DFT results

Mo8O21 (space group R-3m)
functional: LDA+U
spin-spiral rotation angle per unit length (generalized Bloch theorem): 215 ° per nm